First-principles data

tetragonal Li1 Na3 Te2 (space group P-4m2) was studied in SevenNet-l3i5+D3(BJ) (machine-learned potential), where its unit-cell volume equals 171.4 Å³, its number of atoms in the cell equals 6 and its volume per atom equals 28.57 Å³.

orthorhombic Br2 Ca1 Cl1 Na1 (space group Cmcm) was studied in DFT-r2SCAN, where its unit-cell volume (20 atoms) equals 556.9 Å³.

Within EAM (force field), trigonal Al2 Au3 Cu2 Pd2 (space group P3m1) is found to have a unit-cell volume of 140.3 Å³ and a number of atoms in the cell of 9.

Within DFT-PBEsol, B2 CoGa is found to have a unit-cell volume of 23.25 Å³ and a number of formula units Z of 1.

Within PET-OMat-S (machine-learned potential), monoclinic Rh5 Ru1 (space group P2/m) is found to have a unit-cell volume of 83.92 Å³, a number of formula units Z of 1 and a volume per atom of 13.99 Å³.

Within r2SCAN+rVV10, tetragonal Cl7 K1 Mn1 Ta1 (space group P4₂/mmc) is found to have a unit-cell volume (Z = 2) of 492.2 Å³ and a volume per atom of 24.61 Å³.

Within SG4, rhombohedral Al3 Hf2 W1 (space group R-3m) is found to have a unit-cell volume (hexagonal axes, Z = 3) of 310.2 Å³ and a volume per atom of 17.23 Å³.

Within DFT-r2SCAN, orthorhombic Ba1 Ge1 Ni1 (space group Pnma) is found to have a unit-cell volume of 302.5 Å³, a number of atoms in the cell of 12 and a volume per atom of 25.21 Å³.

tetragonal F4 Mg1 Rb1 Tl1 (space group I4mm) was studied in mBEEF, where its unit-cell volume equals 236.0 Å³ and its number of atoms in the cell equals 14.

tetragonal Ca1 Ge3 Ir1 (space group I4mm) was studied in DFT-r2SCAN, where its unit-cell volume (Z = 2) equals 194.8 Å³ and its volume per atom equals 19.48 Å³.

Within DFT-r2SCAN, L12 FePd₃ is found to have a unit-cell volume (Z = 1) of 57.53 Å³ and a volume per atom of 14.38 Å³.

Within r2SCAN+U, cubic titanium(IV) pyrophosphate (space group Pa-3) is found to have a unit-cell volume (Z = 4) of 540.4 Å³ and a volume per atom of 13.51 Å³.

Within DFT-r2SCAN, Ca3Al2Ge4 (space group C2/m) is found to have a unit-cell volume of 398.8 Å³ and a number of formula units Z of 2.

Within DFT-HSE06, cubic niobium(IV) carbide is found to have a unit-cell volume (8 atoms) of 88.28 Å³.

Within r2SCAN+rVV10, Ag8Hg7MoSb8Se16 (space group P1) is found to have a unit-cell volume (Z = 1) of 1058 Å³.

orthorhombic S3 Sn1 Sr1 (space group Pnma) was studied in PET-OMAD-S+D3(BJ) (machine-learned potential), where its unit-cell volume (20 atoms) equals 424.3 Å³.